Crystal  Symmetry  Case  Functional  Remark  Result
film of P4̄3m Cu₃VS₄(110) on Ia3̄ In₂O₃(110)  -  -  r2SCAN+rVV10  -  separation work 1.10 J m⁻²; shortest interfacial contact distance 1.86 Å; interfacial dipole energy 0.203 eV
F₅FrMnTl  Pmmm  -  r2SCAN  -  average volume per atom 20.7 Å³ per atom
ClCsLiO₂  Cm  -  HSE06  -  wavenumber of the lowest-lying optical phonon at the Brillouin zone centre (negative if imaginary) 47.45 1/cm
C₃Hf₃Mo₂Ti  P3m1  -  HSE06  doubtful: it includes the strain energy of another functional's geometry  E_f -0.52 eV per atom
SiSe2  P21/c  Si 2p3/2 core level  HSE06  -  binding energy E_B (E_VBM = 0) 99.90 eV
Pd₂ScY  -  (110)-oriented film, approximately 7 Å thick, with Ni on the outermost Pd sites  PBEsol  -  ⟨d_NN⟩ 2.696 Å; vertical height h between the lowest and highest atoms 4.830 Å; distance from a substituent to the closest unsubstituted atom of the slab 2.511 Å
Sc6IrAg5  Cmmm  -  r2SCAN  -  intraband plasma frequency 4.14 eV; Fermi-surface rms average of v_F 4.31 ×10⁵ m/s; λ × ρ_0 13.2 ×10⁻¹⁶ Ω m²; minimum unscreened plasma frequency 3.55 eV; plasma frequency along the direction where it is highest 4.80 eV; ρλ product along the best axis 10.6 ×10⁻¹⁶ Ω m²
Br₂GaIn  P2₁/m  -  r2SCAN+rVV10  -  electron effective mass m* 0.26 m0
TaZnSi2  P4/mmm  -  PET-OMAD-S (machine-learned potential)  -  wavenumber of the lowest-lying optical phonon at the Brillouin zone centre (negative if imaginary) 106.1 1/cm
Ag₂CaP₂Sr  P3̄m1  -  r2SCAN  -  B_0 65 GPa
Hf2ZrSn2Se10  P-3m1  -  HSEsol  -  computed band-gap energy 0.97 eV
Ag2MgSnSe4  I-42m  -  r2SCAN+rVV10  -  modulus of elasticity in shear 11.7 GPa; Young's modulus E 32.7 GPa; Poisson's ratio ν 0.39; calculated density 5.19 g/cm3; inverse volume compressibility 51.7 GPa; Ranganathan–Ostoja-Starzewski anisotropy index 1.2
VCuSi2  P4/nmm  -  r2SCAN  -  ⟨q_Bader⟩(V) 0.89 e; ⟨q_Bader⟩(Cu) -0.22 e; ⟨q_Bader⟩(Si) -0.34 e
Y₀.₅In₁.₅O₃  Ia3̄  substitutionally disordered alloy  HSE06  -  computed band-gap energy 3.24 eV
Hg₂SeTe₃Zn₂  P3m1  under biaxial strain of -0.8% in the (101̄0) plane  PBEsol  -  average volume per atom 29.5 Å³ per atom
Ba₂Np₂O₇  Imma  -  r2SCAN+U  -  magnetic moment 0.36 μB/atom
BAsSe3  C2/m  -  DD-r2SCANH with spin-orbit coupling  -  computed band-gap energy 1.01 eV
Cu₂GaTe₃  Cc  -  r2SCAN  metallic, and in good metals electrons carry most of the heat  Debye average elastic wave velocity (v_m) 2.02 km/s; highest acoustic velocity v_max over all propagation directions 3.99 km/s; minimum acoustic velocity v_min over all propagation directions 1.39 km/s; polycrystalline specific acoustic impedance ρv_L 22.5 MRayl; amorphous limit of the lattice thermal conductivity at 300 K from the Cahill model 0.44 W/m-K
lead diselenide (PbSe₂)  I4/mcm  (110) surface plane, outermost layer half a plane of Pb, subsurface Se  r2SCAN+rVV10  -  specific surface energy 0.46 J m⁻²
PdRhTe  P21/m  -  r2SCAN  -  Te 5p electron count per atom (filled states) 3.9; tellurium 5p band centre (filled states only, Fermi level at zero) -5.35 eV
InORb  Cmcm  -  r2SCAN  -  shortest In–O bond length 2.19 Å; shortest Rb–O bond length 2.86 Å
film of P4/mmm NbIr(101) on R3̄m RbSmS₂(101̄4)  -  -  r2SCAN+rVV10  -  shortest interfacial contact distance 2.41 Å; interfacial dipole energy 2.10 eV
Ag₂GeHgS₃Te  Cm  -  HSE06  -  computed band-gap energy 0.80 eV
D019 Fe₃Sn  P6₃/mmc  -  r2SCAN  -  equilibrium crystal shape (ECS) elongation 1.325; particle flatness (Wulff model) 1; relative area of the most exposed facet family in the Wulff construction 59 %; mean surface energy of the equilibrium morphology 1.35 J m⁻²; energy of formation of a 5 nm nanocrystal 0.220 eV per atom; sphericity of the Wulff shape 0.92